With r2SCAN+rVV10, we obtain for Fm-3m TiN(100) on Pm-3m BaSnO3(100) (remark: this method failed a lab check: work of separation) a work of separation W_sep of 2.72 J/m2. Calculations on Immm V3B4(001) on R-3m Ba3As2O8(0001) with r2SCAN+rVV10 (remark: this method failed a lab check: work of separation) yield a work of separation W_sep of 0.602 J/m2. With r2SCAN+rVV10, we obtain for HoMg(110) (Pm-3m)/Au(111) (Fm-3m), coincidence cell 2 a work of separation W_sep of 3.21 J/m2, a closest atomic contact across the interface of 2.66 angstrom and a contact potential of -1.44 eV. With r2SCAN+rVV10, we obtain for Ir(100) (Fm-3m)/InGaP2(112) (P-4m2) [zincblende (110)] (remark: this method failed a lab check: work of separation) a work of separation W_sep of 3.96 J/m2. With r2SCAN+rVV10, we obtain for P6/mmm HfB2(0001) on P4/mmm FePt(101) a work of separation W_sep of 4.92 J/m2, a closest atomic contact across the interface of 2.59 angstrom and a contact potential of 0.04 eV. With r2SCAN+rVV10, we obtain for CdZnTe2(001) (P-4m2) [zincblende (100)]/Li2Se(110) (Fm-3m) a work of separation W_sep of 0.47 J/m2, a closest atomic contact across the interface of 2.48 angstrom and an interfacial dipole energy of 0.75 eV. With r2SCAN+rVV10, we obtain for NbRu(110) (P4/mmm)/Co2B(110) (I4/mcm) a work of separation W_sep of 5.23 J/m2, a closest atomic contact across the interface of 2.47 angstrom and a contact potential of -0.27 eV. Calculations on LaAlO3(10-11) (R-3c)/TiO2(101) (P42/mnm), coincidence cell 2 with r2SCAN+rVV10 yield a work of separation W_sep of 1.65 J/m2, a closest atomic contact across the interface of 1.90 angstrom and an interfacial dipole energy of -1.40 eV. Calculations on an Au(001) coating on lithium metasilicate-type Li2SiO3(100) with r2SCAN+rVV10 (remark: this method failed a lab check: a work of adhesion's change between two substrates) yield a work of separation W_sep of 0.50 J/m2, a work of adhesion (capped at twice the metal surface energy) of 0.50 J/m2 and a contact angle (CA) of 130 °. Calculations on P6422 TaSi2(10-10) on I4/mmm TaNi2(001) with r2SCAN+rVV10 yield a work of separation W_sep of 4.62 J/m2, a closest atomic contact across the interface of 2.07 angstrom and a contact potential of -0.575 eV. With r2SCAN+rVV10, we obtain for PbSe(111) (Fm-3m)/GaSe(0001) (P63/mmc) a work of separation W_sep of 0.189 J/m2, a closest atomic contact across the interface of 3.47 angstrom and an interfacial dipole energy of 0.0770 eV. With r2SCAN+rVV10, we obtain for TiSb2(112) (I4/mcm)/La(0001) (P63/mmc) a work of separation W_sep of 2.23 J/m2, a closest atomic contact across the interface of 2.98 angstrom and a contact potential of 1.18 eV. Calculations on KF(100) (Fm-3m)/AgTcO4(001) (I41/a) with r2SCAN+rVV10 yield a work of separation W_sep of 0.440 J/m2, a closest atomic contact across the interface of 2.43 angstrom and an interfacial dipole energy of -1.91 eV. With r2SCAN+rVV10, we obtain for LiPd(10-11) (P-6m2)/YFeO3(110) (Pnma) (remark: this method failed a lab check: work of separation) a work of separation W_sep of 2.00 J/m2. Calculations on Fd-3m Gd2Sn2O7(110) on Cmc21 Gd3GaO6(110) with r2SCAN+rVV10 yield a work of separation W_sep of 1.07 J/m2, a closest atomic contact across the interface of 2.14 angstrom and an interfacial dipole energy of 0.304 eV. Calculations on Pd2Ge(10-11) (P-62m)/V3Si(100) (Pm-3n) with r2SCAN+rVV10 yield a work of separation W_sep of 3.67 J/m2, a closest atomic contact across the interface of 2.39 angstrom and a contact potential of 0.82 eV. With r2SCAN+rVV10, we obtain for BaGeO3(001) (P212121)/MgO(100) (Fm-3m) a work of separation W_sep of 0.665 J/m2, a closest atomic contact across the interface of 2.22 angstrom and an interfacial dipole energy of -1.74 eV. With r2SCAN+rVV10, we obtain for Cu(111) on HfO2(−111) (baddeleyite structure) (remark: this method failed a lab check: a work of adhesion's change between two substrates) a work of separation W_sep of 1.03 J/m2, a work of adhesion (capped at twice the metal surface energy) of 1.03 J/m2 and a contact angle (CA) of 116 °. With r2SCAN+rVV10, we obtain for TiNb3O6(10-11) (R-3)/La2Zr2O7(110) (Fd-3m) a work of separation W_sep of 1.13 J/m2, a closest atomic contact across the interface of 1.87 angstrom and an interfacial dipole energy of 0.884 eV. Calculations on ZrPtGe(001) (Pnma)/KErTe2(0001) (R-3m) with r2SCAN+rVV10 (remark: this method failed a lab check: work of separation) yield a work of separation W_sep of 0.406 J/m2. Calculations on PbS(100) (Fm-3m)/SrZrO3(100) (Pm-3m), coincidence cell 3 with r2SCAN+rVV10 yield a work of separation W_sep of 0.744 J/m2, a closest atomic contact across the interface of 2.51 angstrom and an interfacial dipole energy of 0.491 eV. With r2SCAN+rVV10, we obtain for P42/mnm RuO2(100) on Pm-3m ScPt3(100), fit 3 a work of separation W_sep of 3.17 J/m2, a closest atomic contact across the interface of 1.93 angstrom and a contact potential of 1.30 eV. With r2SCAN+rVV10, we obtain for V2AlC(0001) (P63/mmc)/AlGaAs2(100) (P-4m2) [zincblende (110)] (remark: this method failed a lab check: work of separation) a work of separation W_sep of 3.01 J/m2. With r2SCAN+rVV10, we obtain for Li(100) (Im-3m)/LiCl(100) (Fm-3m) (remark: this method failed a lab check: work of separation) a work of separation W_sep of 0.187 J/m2.